Computed values

Formula, Space group, Functional, Fluorine adsorption energy calculated with the HSE06 hybrid functional [eV]
(0001) SrCaHf2O6 surface, R-3, the study of adsorption in HSE06 (starting from r²SCAN's structures), 1.65